Within r2SCAN, tetragonal MgS<sub>4</sub>Zn<sub>3</sub> in I-42m, #121 (remark: signs depend on the cell's orientation) is found to have a Pockels coefficient (r63) of 1.39 pm/V and a Pockels coefficient (r41) of 1.35 pm/V.

Within r2SCAN, trigonal GaIn<sub>3</sub>Yb<sub>2</sub> in P3m1, #156 is found to have a unscreened plasma energy of free electrons of 2.43 eV, a least unscreened plasma energy over polarisations of 1.65 eV, a lowest plasmon of 12.05 eV, a sunlight absorbed by an opaque piece of 43 %, a daylight through a 10 nm film of 10 % and a width of hyperbolic range of 0.00 eV.

non-crystalline Te-Ge-Sb (13 at.% Ge and 9 at.% Sb, balance Te) was studied in r2SCAN+rVV10 (remark: a learned potential made the glass; this method failed its lab check; its conductivities tend to be low), where its Allen-Feldman thermal conductivity at 300 K equals 0.136 W/(m K) and its thermal diffusivity at 300 K equals 0.120 mm²/s.

orthorhombic Ca<sub>4</sub>NSbTe in Cmcm, #63 was studied in r2SCAN+rVV10, where its energy above hull equals 26 meV/atom, its cohesive energy equals 4.18 eV/atom, its density equals 3.90 g/cm³ and its formation energy with spin-orbit coupling equals -1.473 eV/atom.

Within r2SCAN, BaAl4O7 in Pmn21 (at 600 K) is found to have a cubic forces at classical thermal displacements percent of harmonic of 21, a four phonon percent of heat carrying phonons scattering of 18 and a tunnelling percent of conductivity of 39.

triclinic C<sub>12</sub>H<sub>14</sub>N<sub>4</sub>O<sub>3</sub> in P-1, #2 was studied in r2SCAN+rVV10 shifted to the HSE06 gap, where its refractive index at 589 nm (at 43° from a) equals 1.54, its refractive index at 589 nm (at 28° from b) equals 1.77 and its refractive index at 589 nm (at 14° from c) equals 1.88.

rhombohedral Bi<sub>2</sub>Li<sub>2</sub>Na<sub>2</sub>Sr in R-3m, #166 was studied in HSE06+D3, where its volume equals 25.5 Å³ per atom.

triclinic C<sub>26</sub>H<sub>18</sub>N<sub>6</sub>PtS<sub>4</sub> in P-1, #2 was studied in r2SCAN+rVV10, where its cohesive energy with spin-orbit coupling equals 5.17 eV/atom.

orthorhombic FInO<sub>5</sub>Te<sub>2</sub> in C222<sub>1</sub>, #20 was studied in r2SCAN, where its elastic constant (C11) equals 65.5 GPa, its elastic constant (C12) equals 18.4 GPa, its elastic constant (C13) equals 16.0 GPa, its elastic constant (C22) equals 114 GPa, its elastic constant (C23) equals 21.0 GPa and its elastic constant (C33) equals 101 GPa.

Within r2SCAN+rVV10, monoclinic C<sub>10</sub>H<sub>8</sub>N<sub>8</sub>Pt in C2/c, #15 is found to have an energy above hull of 316 meV/atom, a cohesive energy of 5.05 eV/atom, a density of 2.54 g/cm³ and a formation energy with spin-orbit coupling of 0.147 eV/atom.

Within PBEsol0, Rb2KNaCu2Sb2 in Pm is found to have a computed smallest direct gap of 2.425 eV.

Within r2SCAN, triclinic AlCu<sub>4</sub>In<sub>3</sub>Se<sub>8</sub> in P1, #1 is found to have an elastic constant (C44) of 22.5 GPa, an elastic constant (C55) of 35.0 GPa, an elastic constant (C66) of 35.3 GPa, an elastic constant (C14) of -0.4 GPa, an elastic constant (C15) of 0.2 GPa and an elastic constant (C16) of 0.1 GPa.

Within r2SCAN+rVV10, TiSi<sub>2</sub>(010) (Cmcm) on top of ZnTiO<sub>3</sub>(10-14) (remark: this method failed a lab check: work of separation) is found to have a work of separation of 1.70 J/m².

Within band alignment in G0W0 (on r2SCAN's bands), orthorhombic Ca<sub>3</sub>O<sub>7</sub>Zr<sub>2</sub> (100) in Cmcm, #63 (remark: about 1.8 eV more on a face of like energy; the crystal distorts in a learned potential) is found to have a surface ionisation energy by G0W0 at the most stable face of 6.08 eV and a surface electron affinity by G0W0 of 0.31 eV.

monoclinic ClP<sub>7</sub>Sr<sub>2</sub> in C2/c, #15 was studied in r2SCAN+rVV10, where its electrons per atom (filled shells, P 3p) equals 3.6, its electrons per atom (filled shells, Cl 3p) equals 5.8 and its band centre from the valence band top (filled shells, Cl 3p) equals -3.74 eV.

Within r2SCAN, Sr2HfNiO6 in P4/mmm (-2.25% biaxial strain in the (110) plane) is found to have a volume of 12.2 Å³ per atom.

cubic Co<sub>7</sub>Ga in Fm-3m, #225 was studied in r2SCAN, where its electrons per atom (filled shells, Co 3d) equals 7.8, its band centre from the Fermi level (filled shells, Co 3d) equals -2.70 eV, its electrons per atom (filled shells, Ga 4s) equals 1.3, its band centre from the Fermi level (filled shells, Ga 4s) equals -8.10 eV, its electrons per atom (filled shells, Ga 4p) equals 2.8 and its band centre from the Fermi level (filled shells, Ga 4p) equals -4.63 eV.

monoclinic O<sub>7</sub>Sb<sub>2</sub>Sr<sub>2</sub> in C2/m, #12 was studied in r2SCAN, where its volume equals 18.0 Å³ per atom.

Within HSE06, tetragonal Ba<sub>2</sub>GdNbO<sub>6</sub> in I4/m, #87 is found to have a computed band gap of 4.59 eV.

monoclinic Cu<sub>3</sub>Pd<sub>2</sub>Pt<sub>3</sub> in C2/m, #12 was studied in r2SCAN, where its shear modulus equals 60.4 GPa, its Young's modulus equals 165 GPa, its Poisson ratio equals 0.37, its density equals 14.7 g/cm³, its hydrostatic bulk modulus equals 203 GPa and its universal anisotropy index equals 1.1.

Na2CePrS4 in P2/m was studied in HSE06 (remark: 4f levels left out), where its computed band gap equals 2.82 eV.

Within r2SCAN, Ce2Hf2O5Se2 in I4/mmm is found to have a mean Bader basin volume (Ce) of 18.1 Å³, a mean Bader basin volume (Hf) of 11.1 Å³, a mean Bader basin volume (O) of 16.3 Å³ and a mean Bader basin volume (Se) of 28.4 Å³.

Ca2YPd3 in Cmmm was studied in r2SCAN, where its interband ε2 (0.5 eV) equals 25, its interband ε2 (0.75 eV) equals 23, its interband ε2 (1 eV) equals 38, its interband ε2 (1.25 eV) equals 32, its interband ε2 (1.5 eV) equals 21 and its interband ε2 (2 eV) equals 7.7.

Within r2SCAN, tetragonal CuGa<sub>2</sub>Sc<sub>3</sub> in P4/mmm, #123 is found to have a resistivity times mean free path along worst axis of 20.2 ×10⁻¹⁶ Ω m².

An Y<sub>Ti</sub> center in L21 AlCo<sub>2</sub>Ti (1 out of 8) was studied in r2SCAN+rVV10, where its density of states within about 0.4 eV of the Fermi level equals 0.372 states/eV per atom, its spin polarisation near the Fermi level equals 78.17 %, its net spin moment of the cell equals 7 μB and its largest spin moment on one atom equals 0.771 μB.

monoclinic Ag<sub>2</sub>AuF<sub>6</sub> in C2/c, #15 was studied in r2SCAN, where its net magnetic moment equals 0.00 μB per atom.

Within r2SCAN, SrNi3Au2 in P6/mmm is found to have an electrons per atom (filled shells, Ni 3d) of 8.9, a band centre from the Fermi level (filled shells, Ni 3d) of -1.50 eV, an electrons per atom (filled shells, Au 5d) of 9.7 and a band centre from the Fermi level (filled shells, Au 5d) of -5.02 eV.

orthorhombic Ni<sub>4</sub>PdPt<sub>3</sub> in Pmm2, #25 was studied in PET-OMat-S (machine-learned potential) (remark: without LO-TO splitting), where its highest zone-center phonon frequency equals 248 cm⁻¹.

monoclinic BrH<sub>2</sub>LaS<sub>2</sub> in P2<sub>1</sub>/m, #11 was studied in r2SCAN, where its energy above hull equals 0.0 meV/atom, its cohesive energy equals 3.97 eV/atom and its density equals 3.81 g/cm³.

Within r2SCAN, tetragonal BCoIr<sub>2</sub>Sc in P4/mmm, #123 is found to have a formation energy of -0.63 eV per atom.

Within r2SCAN, monoclinic H<sub>7</sub>K<sub>2</sub>Mo in C2/c, #15 is found to have a volume of 11.0 Å³ per atom.

PbCdSSe in P63mc (on the lattice of HgCdSSe) was studied in PET-OMat-S (machine-learned potential), where its lowest optical phonon at the zone centre (negative if imaginary) equals -27.59 cm⁻¹.